When C10H6N2S3 in P21 is calculated with r2SCAN+rVV10, the formation energy from the elements is 0.12 eV atom⁻¹.
We ran r2SCAN+U on Cl6CsU in R-3m, #166 and found that its formation energy from the elements is -2.03 eV atom⁻¹.
When MgSe3Zr in P2_1/m, #11 is calculated with r2SCAN+rVV10, the formation energy from the elements is -1.50 eV atom⁻¹.
When CaIrO6Y2 in P2_1/c, #14 is calculated with r2SCAN meta-GGA, the formation energy from the elements is -2.79 eV atom⁻¹.
We ran DFT (PBEsol) on Cl5CsK4 in Immm, #71 and found that its formation energy from the elements is -1.99 eV atom⁻¹.
We ran r2SCAN meta-GGA on Cu4Ti3Zn2 in Cccm, #66 and found that its formation energy from the elements is -0.16 eV atom⁻¹.
When Co3MnSc2 in P6_3/mmc, #194 is calculated with r2SCAN+rVV10, the formation energy from the elements is -0.26 eV atom⁻¹.
We ran r2SCAN meta-GGA on a random alloy of Sr0.967Ag0.033O in Fm-3m and found that its formation energy from the elements is -2.87 eV atom⁻¹.